First-principles data

* CsCl-type TlMg: WC volume of the unit cell 48.59 Å³, number of formula units Z 1
* Zr6Ge2B in P-62m: r2SCAN volume of the conventional unit cell (9 atoms) 171.8 Å³, volume per atom 19.09 Å³